DFT results

* rhombohedral C3 Ta2 Ti1 W1 (space group R3m, rhombohedral): DFT-PBEsol unit-cell volume (hexagonal axes, 21 atoms) 242.1 Å³
* orthorhombic Hf1 Na2 Rb2 Te4 (space group C222, orthorhombic): MS0 unit-cell volume (18 atoms) 770.5 Å³
* hexagonal Al1 N3 Ti4 (space group P6<sub>3</sub>/mmc, hexagonal): DFT-PBE unit-cell volume (Z = 2) 182.1 Å³, volume per atom 11.38 Å³
* LuYO3 (space group P3m1): MACE-MPA-0 (machine-learned potential) unit-cell volume (Z = 1) 66.34 Å³
* tetragonal Cd2 Hg1 Te4 Zn1 (space group P-42m, tetragonal): MACE-MPA-0 (machine-learned potential) unit-cell volume (8 atoms) 279.9 Å³, volume per atom 34.99 Å³
* Mg3Au3Ga8 (space group Immm): DFT (r2SCAN) unit-cell volume (Z = 2) 504.6 Å³, volume per atom 18.02 Å³
* monoclinic Ga6 Ti1 W1 (space group C2/m, monoclinic): DFT-PBE unit-cell volume 250.2 Å³, number of atoms in the cell 16
* FePt2 (space group I4/mmm): DFT (r2SCAN) unit-cell volume (Z = 2) 86.22 Å³
* trigonal Al4 As5 Ga1 (space group P3m1, trigonal): r2SCAN+rVV10 unit-cell volume 226.8 Å³, number of formula units Z 1, volume per atom 22.68 Å³
* FeBiSbF8 (space group Cm): DFT (r2SCAN) unit-cell volume (22 atoms) 320.2 Å³
* tetragonal Ag1 Ba4 Mg3 (space group P4/mmm, tetragonal): MACE-MPA-0 (machine-learned potential) unit-cell volume (8 atoms) 315.2 Å³, volume per atom 39.40 Å³
* tetragonal B1 Ga1 In2 Sb4 (space group I-42m, tetragonal): MS1 unit-cell volume (Z = 2) 459.7 Å³
* monoclinic Al1 V1 Zn2 (space group C2/m, monoclinic): hybrid DFT (HSE06) unit-cell volume (Z = 2) 111.3 Å³, volume per atom 13.91 Å³
* Ta2NbMo5 (space group C2/m): DFT (r2SCAN) unit-cell volume 262.5 Å³, number of formula units Z 2
* orthorhombic Cu4 Si4 Tm3 (space group Immm, orthorhombic): DFT (r2SCAN) unit-cell volume (Z = 2) 354.4 Å³
* tetragonal Hf3 P4 Sc1 Ti4 (space group I4mm, tetragonal): GAM unit-cell volume 369.1 Å³, number of formula units Z 2
* LiAsO3 (space group R-3): DFT (r2SCAN) unit-cell volume (hexagonal axes) 1494 Å³, number of atoms in the cell 90, volume per atom 16.60 Å³
* rhombohedral B2 Ba1 Ga2 O7 (space group R32, rhombohedral): TM unit-cell volume (hexagonal axes) 566.7 Å³, number of atoms in the cell 36
* cubic Ga1 Mn3 N1 (space group Pm-3m, cubic): DFT (r2SCAN) unit-cell volume (Z = 1) 63.25 Å³, volume per atom 12.65 Å³
* tetragonal B2 Be1 F8 (space group I4<sub>1</sub>22, tetragonal): DFT (r2SCAN) unit-cell volume 738.8 Å³, number of formula units Z 4
* Ti3V2Fe4Sn3 (space group P-3m1): DFT (r2SCAN) unit-cell volume (Z = 1) 185.0 Å³, volume per atom 15.42 Å³
* orthorhombic S1 Sc4 Se3 (space group Cmmm, orthorhombic): DFT (r2SCAN) unit-cell volume 315.7 Å³, number of formula units Z 2
* L21 TaRu<sub>2</sub>Al: DFT-PBEsol unit-cell volume (Z = 4) 229.6 Å³
* TiSi2-type RuAl<sub>2</sub>: DFT-PBEsol unit-cell volume 330.1 Å³, number of atoms in the cell 24
* Nb3AlC2 (space group P63/mmc): r2SCAN+rVV10 unit-cell volume (Z = 2) 160.4 Å³
* EuPt2Si2 (space group P4/nmm): DFT (r2SCAN) unit-cell volume (10 atoms) 177.8 Å³, volume per atom 17.78 Å³
* ScInMoO6 (space group Pbcn): r2SCANh unit-cell volume 420.1 Å³, number of formula units Z 4, volume per atom 11.67 Å³
* ZnAl2O4 (space group Pnma): MACE-MPA-0 (machine-learned potential) unit-cell volume (Z = 4) 269.4 Å³, volume per atom 9.622 Å³
* monoclinic Co1 Mn1 O5 P1 (space group C2/c, monoclinic): DFT (r2SCAN) unit-cell volume (32 atoms) 348.2 Å³, volume per atom 10.88 Å³
* monoclinic Co3 Er2 Ge5 (space group C2/c, monoclinic): DFT-PBE unit-cell volume 646.0 Å³, number of formula units Z 4
* TmAgO2 (space group R-3m): hybrid DFT (HSE06) unit-cell volume (hexagonal axes) 189.7 Å³, number of atoms in the cell 12
* Li2LaBiTe4 (space group P2/m): rMS-RPBEl unit-cell volume 249.4 Å³, number of formula units Z 1